Computed values

ZnInPO [Pmc21] | SevenNet-l3i5 (machine-learned potential) | formation energy per atom: -0.7 eV per atom
InCu$_{5}$Ca [Pnma] | r2SCAN meta-GGA | formation energy per atom: -0.2 eV per atom
Ge$_{2}$H$_{7}$NS [Cc] | r²SCAN+rVV10+SOC (remark: doubtful: it includes the strain energy of another functional's geometry) | formation energy per atom: -0.1 eV per atom
ordered TaPtSi$_{0.5}$Ge$_{0.5}$ [Pmn2$_{1}$] | r2SCAN meta-GGA | formation energy per atom: -0.6 eV per atom
fergusonite LuNbO4 [C2/c] | SevenNet-l3i5+D3(BJ) (machine-learned potential) | formation energy per atom: -3.2 eV per atom
BaFe12O19 [P63/mmc] | r2SCAN meta-GGA | formation energy per atom: -1.8 eV per atom
ZnCd$_{2}$CaO$_{4}$ [P2/m] | r2SCAN meta-GGA | formation energy per atom: -1.8 eV per atom
Sn$_{3}$SrSe$_{4}$ [Cmmm] | r²SCAN+rVV10 | formation energy per atom: -0.9 eV per atom
RuTi$_{2}$Si [P31m] | r2SCAN meta-GGA | formation energy per atom: -0.8 eV per atom
LaBrClI [P$\bar{1}$] | DFT-LDA (remark: doubtful: it includes the strain energy of another functional's geometry) | formation energy per atom: -2.3 eV per atom
K2Cu2CrTe4 [C2/m] | r²SCAN+rVV10 | formation energy per atom: -0.6 eV per atom
CsYbS2 [R-3m] | r²SCAN+rVV10 | formation energy per atom: -1.9 eV per atom
Ti$_{2}$MnO$_{6}$ [C2/m] | r²SCAN+U | formation energy per atom: -2.7 eV per atom
PtSr$_{3}$Ba [Cmc2$_{1}$] | r²SCAN+rVV10 | formation energy per atom: -0.4 eV per atom
Al$_{3}$Y$_{2}$Si$_{2}$ [C2/m] | PET-OMat-S (machine-learned potential) | formation energy per atom: -0.5 eV per atom
IrLaSiP [P4/nmm] | DFT-LDA | formation energy per atom: -1.2 eV per atom